Compound; Space group; Theory; ΔE(VB1–VB2) [eV]
Cs5Au2OI; Immm; r2SCAN+rVV10; 0.60